First-principles data

r²SCAN+rVV10 predicts that Ba2ZnBiAs (P21/m) has a vibrational entropy at 50 K of 49.5 J/(mol K), a vibrational entropy at 100 K of 111.5 J/(mol K), a vibrational entropy at 200 K of 189.5 J/(mol K), a vibrational entropy at 298 K of 237.5 J/(mol K), a vibrational entropy at 600 K of 323.5 J/(mol K) and a vibrational entropy at 1000 K of 387.0 J/(mol K).

r2SCAN gives Ni3AuAl2 (P4/mmm) an energy above hull (E_hull) of 45 meV/atom, a cohesive energy of 4.53 eV/atom, a DOS(EF) of 0.48 per eV per atom, a γ_bare of 6.78 mJ/(mol K²), a crystal density of 9.50 g cm⁻³ and a ΔEf with SOC of -0.445 eV/atom.

r2SCAN gives monoclinic Nb3Mo7 (C2/m, No. 12) an energy above hull (E_hull) of 6 meV/atom, a cohesive energy of 5.97 eV/atom, a DOS(EF) of 0.47 per eV per atom, a γ_bare of 11.1 mJ/(mol K²) and a crystal density of 9.71 g cm⁻³. When Nb0.3Mo0.7 (alloy, bcc, Im-3m) is measured, the Sommerfeld coefficient is 1.46 mJ/(mol K²).

r²SCAN+rVV10 gives Cs2Ni3Se4 (Fmmm) a vibrational entropy at 50 K of 55.8 J/(mol K), a vibrational entropy at 100 K of 138.6 J/(mol K), a vibrational entropy at 200 K of 262.8 J/(mol K), a vibrational entropy at 298 K of 345.6 J/(mol K), a vibrational entropy at 600 K of 497.7 J/(mol K) and a vibrational entropy at 1000 K of 612.0 J/(mol K).

r²SCAN, harmonic predicts that Mg2Zn3TeS4 (I-4m2) has a zero-point energy (ZPE) calculated with r2SCAN of 38.2 meV/atom and a lattice vibrational entropy (r2SCAN, T = 298 K) of 309 J/(mol K).

r2SCAN predicts that orthorhombic SrPd5Ge3 (Cmcm, No. 63) has an energy above hull (E_hull) of 27 meV/atom, a cohesive energy of 4.40 eV/atom, a DOS(EF) of 0.40 per eV per atom, a γ_bare of 8.37 mJ/(mol K²) and a crystal density of 8.42 g cm⁻³.

r2SCAN gives tetragonal Ba2IrO4 (I41/acd, No. 142) a heat capacity Cv at 50 K of 39.2 J/(mol K), a heat capacity Cv at 100 K of 84.0 J/(mol K), a heat capacity Cv at 200 K of 130.9 J/(mol K), a heat capacity Cv at 298 K of 150.5 J/(mol K), a heat capacity Cv at 600 K of 167.3 J/(mol K) and a heat capacity Cv at 1000 K of 172.2 J/(mol K).

r2SCAN predicts that rhombohedral NiCu6Au12 (R-3, No. 148) has an energy above hull (E_hull) of 46 meV/atom, a cohesive energy of 3.63 eV/atom, a DOS(EF) of 0.33 per eV per atom, a γ_bare of 14.8 mJ/(mol K²), a crystal density of 15.92 g cm⁻³ and a ΔEf with SOC of -0.011 eV/atom.